Calculated properties

compound & space group & functional & remark & result \\
\hline
tetragonal Zr4CuGe (zirconium copper germanide) & I422 & r²SCAN & - & magnetic moment 0.00 μB/formula unit \\
TaFe2As3 & P63/mmc & r2SCAN+rVV10 & - & total magnetic moment 0.00 μB/formula unit \\
K2NbO3(OH) & Cm & r²SCAN & - & total magnetization 0.00 μB per formula unit \\
tetragonal LiAgF5 (lithium silver fluoride) & I-4 & r²SCAN & - & magnetic moment 0.00 μB/formula unit \\
monoclinic AgMnP2S6 & C2 & r2SCAN+rVV10 & - & net magnetic moment 0.00 μB per formula unit \\
trigonal B7Cl6CoMnMo4N7NiS8 & P3 & r2SCAN+rVV10 & - & total spin moment 0.00 μB per formula unit \\
tetragonal Ag2GeNiS4 & I-4 & HSE06 & another spin order may be lower & net magnetic moment 2.0 μB per formula unit \\
trigonal BaInGe (barium indium germanide) & P3m1 & r²SCAN & - & total spin moment 0.00 μB/formula unit \\
trigonal Rb2CrO4 (rubidium chromate) & P-3m1 & r²SCAN & - & total magnetic moment 0.00 μB per formula unit \\
hexagonal RbZnBi intermetallic & P63/mmc & MS2 & - & magnetic moment 0.00 μB/formula unit \\
cubic CeC (cerium monocarbide) & Fm-3m & r²SCAN & - & magnetic moment 0.00 μB/formula unit \\
triclinic C24H22CoN8O4S2 & P-1 & r2SCAN+rVV10 & - & magnetic moment per formula unit 3.00 μB \\
Sr2YTaO6 & I4/m & PBE & - & total spin moment per formula unit 0.00 μB \\
rhombohedral RuAgBi2O6 (ruthenium silver bismuth oxide) & R3 & AM05 & - & total magnetic moment 0.26 μB per formula unit \\
beta-NaFeO2-type magnesium silicon nitride & - & r2SCAN+rVV10 & - & magnetic moment per formula unit 0.00 μB \\
trigonal Gd6S14Si2Zn & P3 & r²SCAN & - & net moment 0.00 μB/formula unit \\
CsCl-type rubidium fluoride & - & PBE & - & total magnetic moment per formula unit 0.00 μB \\
tetragonal ThScSn intermetallic & I4/mmm & PBEsol & - & total magnetic moment per formula unit 0.00 μB \\
tetragonal K3W2N5 (potassium tungsten nitride) & I41 & r²SCAN & - & magnetic moment per formula unit 0.00 μB \\
tetragonal Pt3Ga intermetallic & P4/mbm & PBE & - & net magnetic moment 0.00 μB per formula unit \\
WVS2Se2 & P-6m2 & revPBE & - & total magnetic moment per formula unit 0.75 μB \\
monoclinic ClITe2 & C2/m & HSE06+D3 & - & total magnetization 0.00 μB per formula unit \\
orthorhombic CeAm3As4 (cerium americium arsenide) & Cmmm & r2SCAN+rVV10 & - & total magnetic moment 19.00 μB/formula unit \\
LiIn2Pb & P4/mmm & r²SCAN & - & total magnetic moment 0.00 μB/formula unit \\